Simulation summary

Task: estimate the HSE result for olivine FePO₄(010) (top layer O, then FePO₂, from the bulk band edges).
Answer: E_vac − E_CBM 5.71 eV

Q: What does r²SCAN give for monoclinic In₂Ge₂O₇(111) (top layer O, then InO, from the bulk band edges)?
A: The E_vac − E_CBM is 5.01 eV.

Q: What does HSE06+D3 give for a two-dimensional (2D) nanosheet of GeGaSbSe (P3m1, #156) (1 layer)?
A: The E_vac − E_CBM is 3.88 eV.

Task: estimate the r2SCAN+SOC result for YLuO₃(101̄1) (R3̄, #148) (9.3 Å film).
Answer: E_vac − E_CBM 1.52 eV

Task: estimate the r2SCAN+rVV10 result for SeS(010) (Fddd, #70) (top layer S, then 2 Se, from the bulk band edges).
Answer: E_vac − E_CBM 4.07 eV

Q: What does r2SCAN+D3(BJ) give for a two-dimensional (2D) nanosheet of ScBi₄SbTe₉ (Cm, #8) (2 layers) (remark: doubtful)?
A: The E_vac − E_CBM is 4.60 eV.

Q: What does HSE give for Ca₃WO₆(112̄0) (R3̄, #148) (top layer half a plane of O, then Ca, CaO₂, 2 O, 2 W, 2 O, CaO₂, Ca, 2 O and 2 Ca, from the bulk band edges)?
A: The E_vac − E_CBM is 1.75 eV.

Task: estimate the r²SCAN result for CuIrS₂(100) (C2/m, #12) (11.7 Å film).
Answer: E_vac − E_CBM 3.44 eV

Q: What does r²SCAN give for chalcopyrite MgSiP₂(101) (top layer half a plane of P, then Mg, from the bulk band edges)?
A: The E_vac − E_CBM is 3.46 eV.

Task: estimate the r2SCAN+U result for mullite-type LaMn₂O₅(100) (top layer LaO₂, then MnO₂, from the bulk band edges).
Answer: E_vac − E_CBM 3.37 eV

Q: What does r²SCAN give for BiNbO₄(001) (P1̄, #2) (top layer O, then Bi, from the bulk band edges)?
A: The E_vac − E_CBM is 3.95 eV.

Q: What does HSE give for chalcopyrite In₀.₅Ga₀.₅Sb(101) (top layer half a plane of Sb, then In, from the bulk band edges)?
A: The E_vac − E_CBM is 4.03 eV.